Task: estimate the r²SCAN result for Co2PtZr8 (C2/m).
Answer: DOS at E_F with SOC 0.80 per eV per atom and spin-orbit-corrected cohesive energy E_coh 5.63 eV atom⁻¹

Q: What does r²SCAN give for N2Pu2Rh (I4/mmm)?
A: The DOS at E_F with SOC is 0.80 per eV per atom.

Q: What does r²SCAN give for SrPt3Al2 (P6/mmm)?
A: The DOS at E_F with SOC is 0.20 per eV per atom.

Q: What does r²SCAN give for Fe2Ta2Y (I4/mmm)?
A: The DOS at E_F with SOC is 0.48 per eV per atom and the spin-orbit-corrected cohesive energy E_coh is 5.55 eV atom⁻¹.

Q: What does r²SCAN give for Au2La3Sr (Pmc21)?
A: The DOS at E_F with SOC is 0.99 per eV per atom.

Q: What does r²SCAN give for La2Ni4RhSb3 (P-4m2)?
A: The DOS at E_F with SOC is 0.94 per eV per atom.

Q: What does r²SCAN give for FeRh2W (P4/mmm)?
A: The DOS at E_F with SOC is 0.42 per eV per atom and the spin-orbit-corrected cohesive energy E_coh is 5.78 eV atom⁻¹.

Q: What does r²SCAN give for Al8Hf3Sc (P3m1)?
A: The DOS at E_F with SOC is 0.41 per eV per atom and the spin-orbit-corrected cohesive energy E_coh is 4.74 eV atom⁻¹.

Task: estimate the r²SCAN result for NiPd2AuAl4 (R-3m).
Answer: DOS at E_F with SOC 0.27 per eV per atom

Q: What does r²SCAN give for Ba2IrSi (P-3m1)?
A: The DOS at E_F with SOC is 0.44 per eV per atom.

Q: What does r²SCAN give for BS5Ta4 (C2/m)?
A: The DOS at E_F with SOC is 0.21 per eV per atom and the spin-orbit-corrected cohesive energy E_coh is 6.24 eV atom⁻¹.

Q: What does r²SCAN give for TaCo2B3 (Pnma)?
A: The DOS at E_F with SOC is 0.34 per eV per atom and the spin-orbit-corrected cohesive energy E_coh is 6.39 eV atom⁻¹.